{"formula": "SnGa2Mg", "sg": "P4/mmm, no. 123", "xc": "r2SCAN", "density of states at the Fermi level [per eV per atom]": 0.38}
{"formula": "Ru5Sc6", "sg": "Immm, no. 71", "xc": "r2SCAN", "density of states at the Fermi level [per eV per atom]": 0.60}
{"formula": "Bi3SnAg4Ba2", "sg": "P-4m2, no. 115", "xc": "r2SCAN+rVV10", "density of states at the Fermi level [per eV per atom]": 0.32}
{"formula": "YMg2Ir", "sg": "Pnma", "xc": "r2SCAN", "density of states at the Fermi level [per eV per atom]": 0.61}
{"formula": "Ru3Zr2Yb", "sg": "P4/mmm, no. 123", "xc": "r2SCAN", "density of states at the Fermi level [per eV per atom]": 0.82}
{"formula": "In3AgAs2Te2", "sg": "P-4m2, no. 115", "xc": "r2SCAN+rVV10", "density of states at the Fermi level [per eV per atom]": 0.002}
{"formula": "CuPtNiFe", "sg": "I-4m2, no. 119", "xc": "r2SCAN", "density of states at the Fermi level [per eV per atom]": 0.43}
{"formula": "InZnAgCa", "sg": "F-43m, no. 216", "xc": "r2SCAN", "density of states at the Fermi level [per eV per atom]": 0.29}
{"formula": "Au2Sr3P4", "sg": "C2/m, no. 12", "xc": "r2SCAN", "density of states at the Fermi level [per eV per atom]": 0.35}
{"formula": "BiSn3", "sg": "P4/mmm, no. 123", "xc": "r2SCAN+rVV10", "density of states at the Fermi level [per eV per atom]": 0.57}
{"formula": "Zr6ZnN4", "sg": "Cmcm, no. 63", "xc": "r2SCAN", "density of states at the Fermi level [per eV per atom]": 0.34}
{"formula": "PtCuO2", "sg": "Pmmm, no. 47", "xc": "r2SCAN+U", "density of states at the Fermi level [per eV per atom]": 0.33}
{"formula": "Pt4RhFe5", "sg": "Pmmm, no. 47", "xc": "r2SCAN", "density of states at the Fermi level [per eV per atom]": 0.43}
{"formula": "BaMg5Sn2", "sg": "Immm", "xc": "r2SCAN", "density of states at the Fermi level [per eV per atom]": 0.23}
{"formula": "Ga2PdHf2", "sg": "P4/mbm, no. 127", "xc": "r2SCAN", "density of states at the Fermi level [per eV per atom]": 0.36}
{"formula": "AuY8As3Te4", "sg": "R-3m, no. 166", "xc": "r2SCAN+rVV10", "density of states at the Fermi level [per eV per atom]": 0.43}
{"formula": "Zr2FeGa8", "sg": "P4/mmm", "xc": "r2SCAN", "density of states at the Fermi level [per eV per atom]": 0.46}
{"formula": "SnPt3Rh", "sg": "Cmcm, no. 63", "xc": "r2SCAN", "density of states at the Fermi level [per eV per atom]": 0.76}
{"formula": "In2PdSr", "sg": "Cmcm, no. 63", "xc": "r2SCAN", "density of states at the Fermi level [per eV per atom]": 0.40}
{"formula": "TiPd5Cu2", "sg": "Pbam", "xc": "r2SCAN", "density of states at the Fermi level [per eV per atom]": 0.36}
{"formula": "MoSc2", "sg": "C2/m, no. 12", "xc": "r2SCAN", "density of states at the Fermi level [per eV per atom]": 0.82}
{"formula": "Ga2Pt2La", "sg": "I4/mmm, no. 139", "xc": "r2SCAN", "density of states at the Fermi level [per eV per atom]": 0.61}
{"formula": "Pt3BiSbSe2", "sg": "C2/m", "xc": "r2SCAN", "density of states at the Fermi level [per eV per atom]": 0.28}
{"formula": "Mg6RhPd2", "sg": "P-3m1", "xc": "r2SCAN", "density of states at the Fermi level [per eV per atom]": 0.41}
{"formula": "CuPd", "sg": "R-3m, no. 166", "xc": "r2SCAN", "density of states at the Fermi level [per eV per atom]": 0.45}
{"formula": "CePb2K3Se6", "sg": "C2/m, no. 12", "xc": "r2SCAN+rVV10", "density of states at the Fermi level [per eV per atom]": 0.57}
{"formula": "La5SbTe5", "sg": "C2/m", "xc": "r2SCAN+rVV10", "density of states at the Fermi level [per eV per atom]": 0.37}
{"formula": "V4CuAuC2", "sg": "P-6m2", "xc": "r2SCAN", "density of states at the Fermi level [per eV per atom]": 0.71}
{"formula": "ZnNi2Zr", "sg": "P63/mmc, no. 194", "xc": "r2SCAN", "density of states at the Fermi level [per eV per atom]": 0.58}
{"formula": "MnLa2N4", "sg": "Pnma, no. 62", "xc": "r2SCAN", "density of states at the Fermi level [per eV per atom]": 0.28}
{"formula": "CaV2Ga4", "sg": "I4/mmm", "xc": "r2SCAN", "density of states at the Fermi level [per eV per atom]": 0.19}
{"formula": "Nb3Ni2Si", "sg": "Fd-3m", "xc": "r2SCAN", "density of states at the Fermi level [per eV per atom]": 0.71}